DFT results

r2SCAN+rVV10 run on C18H4N2O4 [P21/c] finished: unit cell volume = 642.9 Å³, number of atoms in the cell = 56
PET-OMat-S (machine-learned potential) run on InAu2SbBi2 [R3m, no. 160] finished: cell volume (hexagonal axes) = 499.9 Å³, number of atoms in the cell = 18, volume per atom = 27.77 Å³
PET-OMat-S (machine-learned potential) run on gadolinium dicarbide (GdC2) [C2/m, no. 12] finished: volume of the conventional unit cell (Z = 4) = 165.4 Å³
HSE run on Mg8Al8O7N8S [P1] finished: conventional cell volume (32 atoms) = 368.6 Å³
r2SCAN+rVV10 run on In2Ta2NbSe6 [R32] finished: unit cell volume (hexagonal axes, Z = 3) = 773.9 Å³, volume per atom = 23.45 Å³
r²SCAN run on calcium metatantalate (CaTa2O6) [P4/mmm, no. 123] finished: volume of the unit cell (9 atoms) = 121.3 Å³, volume per atom = 13.48 Å³
r²SCAN run on NiAs-type scandium monotelluride finished: unit cell volume = 103.0 Å³, number of formula units Z = 2
GGA-PBEsol run on PdPtBi2O8 [P2/m] finished: cell volume V (12 atoms) = 153.9 Å³
r²SCAN run on Zn5In [P4/mmm, no. 123] finished: volume of the conventional unit cell = 97.99 Å³, number of atoms in the cell = 6
r2SCAN+rVV10 run on caesium selenide (Cs2Se) [P4/nmm, no. 129] finished: unit cell volume (Z = 2) = 263.6 Å³, volume per atom = 43.94 Å³
r²SCAN run on HgSn2Pb2S5 [Cm, no. 8] finished: unit cell volume (20 atoms) = 517.2 Å³, volume per atom = 25.86 Å³
HSE run on BiTa3Li12O16 [R3m, no. 160] finished: unit cell volume (hexagonal axes, Z = 3) = 913.4 Å³
BEEF-vdW run on cobalt antimonate (CoSb2O6) [P42/mnm, no. 136] finished: volume of the conventional unit cell (18 atoms) = 213.7 Å³
HSE run on Mg2KCsSb2 [P4mm, no. 99] finished: unit cell volume (6 atoms) = 210.5 Å³
MACE-MPA-0 (machine-learned potential) run on AuLa2LiO2Se2 [P-4m2, no. 115] finished: unit-cell volume = 155.3 Å³, number of formula units Z = 1
GGA-PBE run on AlFeK2O4 [Pc, no. 7] finished: cell volume V (Z = 2) = 254.9 Å³, volume per atom = 15.93 Å³